DFT results

CoMnCrO4 [No. 91], at 600 K by r²SCAN+U => lattice thermal conductivity (a) 14 W/(m K), lattice thermal conductivity (b) 14 W/(m K), lattice thermal conductivity (c) 14 W/(m K)
HoCrTeO6 [No. 163], at 300 K by r²SCAN+U => lattice thermal conductivity 12 W/(m K), isotopically pure lattice thermal conductivity 12 W/(m K), lattice thermal conductivity in 100 nm grains 7.3 W/(m K), lattice thermal diffusivity 4.8 mm²/s, isochoric heat capacity 2.49 MJ/(m³ K), heat capacity weighted anharmonic linewidth percent of frequency 0.76
type-d KCuF3, at 300 K by r2SCAN meta-GGA => lattice thermal conductivity 2.1 W/(m K), isotopically pure lattice thermal conductivity 2.1 W/(m K), lattice thermal conductivity in 100 nm grains 1.9 W/(m K), lattice thermal diffusivity 0.74 mm²/s, isochoric heat capacity 2.79 MJ/(m³ K), heat capacity weighted anharmonic linewidth percent of frequency 5.9
berlinite-type BPO4, at 600 K by r2SCAN meta-GGA => lattice thermal conductivity (a) 5.2 W/(m K), lattice thermal conductivity (b) 5.2 W/(m K), lattice thermal conductivity (c) 9.7 W/(m K)